formula	symmetry	method	remark	formation enthalpy [eV atom⁻¹]
Ca2Au4Zn3Ga	P-4m2	r2SCAN meta-GGA	-	-0.54
Li3NpPu2Se6	C2/m	r2SCAN meta-GGA	-	-1.75
Sc2SbTe	P4/mmm	DFT-LDA	doubtful: it includes the strain energy of another functional's geometry	-1.17
Al2ZrS5	P3m1	r²SCAN+rVV10	-	-1.44
Zr6CdGa	Pm-3	SevenNet-l3i5 (machine-learned potential)	-	-0.19
K2HgSnSe4	I-42m	r²SCAN+rVV10	-	-0.88
Lu2Ni2Sn	P4/mbm	HSE06 hybrid DFT	doubtful: it includes the strain energy of another functional's geometry	-0.65
HfZr7Si8	Cm	r2SCAN meta-GGA	-	-0.97
GaAl2B2P5	R3m	DFT (PBEsol)	-	-0.24
LiCa2NTe	P4/mmm	LAK	-	-1.14
Ag2GeSSe2	Imm2	PET-MAD-S 1.6 (machine-learned potential)	-	-0.23
ZrAu2	I4/mmm	r²SCAN, corrected for spin-orbit coupling	-	-0.67
Ba4InO	Cmcm	optB86b-vdW	-	-1.07
KNa5(PO4)2	P21	r2SCAN meta-GGA	-	-2.36
Zr2AlC MAX phase	P63/mmc	r2SCAN meta-GGA	-	-0.74
La3CoNi	C2/m	r2SCAN meta-GGA	-	-0.08